DFT results

Q: What does r²SCAN+rVV10 give for SnCu2Cs3Br9 (P-3m1, no. 164)?
A: The sizes of spin moments (with spin-orbit coupling, Cu) is 0.19 μB and the net spin moment (with spin-orbit coupling) is 0.64 μB per formula unit.

Q: What does DFT-r2SCAN give for NaK2PO4 (I-4, no. 82)?
A: The electron density of states mass is 0.51 m_e, the effective density of conduction states at 300 K is 9.1e+18 per cm³, the distance to the next conduction band is 2.71 eV, the hole mass is 13 m_e, the hole density of states mass is 21 m_e and the effective density of valence states at 300 K is 2.4e+21 per cm³.

Task: estimate the revPBE+D3 result for KPb2Cl5 (P21/c) (remark: it relaxed far from the starting structure).
Answer: bulk modulus 25 GPa

Task: estimate the r²SCAN with HSE06 band edges result for C on O's site in Sc2Mo3O12 (Pbcn) (site 8d at 0.17 0.36 0.2, in the growth that favours it most) (remark: further charges may be stable).
Answer: formation energy with Fermi level in mid gap 4.08 eV

Task: estimate the LAK result for RuLaBa2O6 (R-3, no. 148).
Answer: net magnetic moment 0.3 μB/atom

Task: estimate the rVV10 result for Ga2CdTe4 (R-3m, no. 166) (on the lattice of MgGa2Te4).
Answer: density of states within about 0.2 eV of the Fermi level 0.263 states/eV per atom

Task: estimate the DFT-r2SCAN result for the (100) surface of YRh2Zn2 (P4/mbm) (7.2 Å film).
Answer: density of states within about 0.2 eV of the Fermi level 0.462 states/eV per atom

Task: estimate the r²SCAN+rVV10 with HSE06 band edges result for a Fe-on-vanadium substitution in beta-V2O5 (P21/m, no. 11) (site 2e at 0.2 0.25 0.4) (remark: further charges may be stable).
Answer: unpaired electrons (charge +1) 4, unpaired electrons (charge 0) 3, unpaired electrons (charge -1) 4 and unpaired electrons (charge -2) 1

Q: What does r²SCAN shifted to the HSE06 gap give for Pb2IO7P (P21/c, no. 14)?
A: The refractive index at 589 nm (along b) is 2.05, the refractive index at 589 nm (at 42° from c) is 2.08 and the refractive index at 589 nm (at 25° from a) is 2.13.

Q: What does DFT-PBEsol give for LaYPS (R3m)?
A: The resistivity times mean free path, ρλ (mean over directions) is 17.26 10⁻¹⁶ Ω m², the resistivity times mean free path, ρλ (in the basal plane) is 17.80 10⁻¹⁶ Ω m², the resistivity times mean free path, ρλ (along c) is 16.28 10⁻¹⁶ Ω m², the Poisson's ratio (Hill average) is 0.253, the longitudinal speed of sound in a polycrystal is 5.552 km/s and the transverse speed of sound in a polycrystal is 3.194 km/s.

Task: estimate the DFT-r2SCAN result for Al2CoIr2HfTi2 (P-4m2, no. 115) (remark: without LO-TO splitting).
Answer: highest zone-center phonon frequency 366 cm-1

Task: estimate the DFT-r2SCAN result for NiMo2 (I4/mmm, no. 139).
Answer: formation energy 0.1 eV/atom

Task: estimate the DFT-r2SCAN result for PtRh3 (I4/mmm, no. 139).
Answer: formation energy 0.0 eV/atom

Q: What does GAM give for ordered Hf0.5Ti0.5Se2 (Pmn21, no. 31) (remark: doubtful: it includes the strain energy of another functional's geometry)?
A: The formation energy is -0.6 eV/atom.

Q: What does r²SCAN+rVV10 give for BiGaInCa (Pmmm, no. 47)?
A: The states at the Fermi level per eV per atom of its element (Bi 6p) is 0.28.

Q: What does r²SCAN+rVV10 give for ZrInSe2 (C2/m, no. 12)?
A: The absorption of a small sphere in water (400 to 700 nm) is 19 μm²/μm³ and the absorption of a small sphere in water (700 to 1350 nm) is 10 μm²/μm³.